DFT-PBE gives ThRh3 (space group Pm-3m) a total spin moment of 0.00 μB per formula unit. DFT-PBEsol predicts that ZnFeO2 (space group P4/mmm) (remark: another spin order may be lower) has a magnetic moment per formula unit of 3.10 μB. DFT-PBEsol gives Ti3Co3SiGe2 (space group P-62c) a net magnetic moment of 0.04 μB per formula unit. DFT-PBEsol gives A15 Nb3Sb a total magnetic moment of 0.00 μB per formula unit. r2SCAN+rVV10 gives CoTeI (space group P3m1) a total magnetization per formula unit of 0.00 Bohr magnetons. DFT-r2SCAN predicts that Na5AuSb2 (space group R-3m) has a magnetic moment of 0.00 μB/formula unit. DFT-r2SCAN predicts that Mg3Co(CN)3 (space group P63/m) has a magnetic moment per formula unit of 0.00 μB. DFT-r2SCAN gives triiron silicide (Fe3Si) (space group Fm-3m) a total magnetic moment of 6.81 μB per formula unit. DFT-r2SCAN gives Sc3Ta2InB8Sb (space group P3m1) a net moment per formula unit of 0.00 μB. r2SCAN+rVV10 predicts that BaHgSnTe4 (space group P4/nbm) has a net magnetic moment of 0.00 μB/formula unit. PBEsol+SOC gives BaMn2PbGe (space group Cmcm) (remark: not the ground state) a total spin moment per formula unit of 6.59 μB. r2SCAN+rVV10 predicts that SrMgBi2 (space group I4/mmm) has a magnetic moment of 0.00 μB per formula unit. DFT-HSE06 predicts that Na2CuTaSe4 (space group P-42m) has a magnetic moment of 0.00 μB/formula unit. DFT-PBEsol predicts that rutile vanadium dioxide has a total magnetic moment of 0.99 μB per formula unit. DFT-PBEsol gives Pt6CoAl2 (space group Fmmm) (remark: another spin order may be lower) a magnetic moment per formula unit of 1.76 μB. DFT-r2SCAN gives Sr3Mg3Mn2Pt4O18 (space group C2/m) (remark: the magnetic order is undecided) a total magnetization per formula unit of 6.0 Bohr magnetons. SCAN predicts that PdNi (space group P-6m2) has a magnetic moment of 1.22 μB/formula unit. DFT-r2SCAN predicts that Sc7Au2Se2 (space group Imm2) (remark: the magnetic order is undecided) has a total spin moment of 2.12 μB/formula unit. r2SCAN+rVV10 predicts that Cu2SiTe3 (space group Cc) has a magnetic moment of 0.00 μB/formula unit. DFT-r2SCAN predicts that MnSb2O6 (space group P42/mnm) (remark: not the ground state) has a net moment per formula unit of 4.94 μB. DFT-r2SCAN gives Mn2CN (space group P-6m2) a magnetic moment of 0.00 μB/formula unit. DFT-r2SCAN predicts that UZr2C3 (space group Immm) has a magnetic moment of 0.00 μB/formula unit. DFT-r2SCAN gives Hf9N10H2 (space group P-3m1) a total magnetization per formula unit of 0.00 Bohr magnetons. mBEEF gives MnFeNi4Ga2 (space group P4/mmm) a total spin moment per formula unit of 8.76 μB.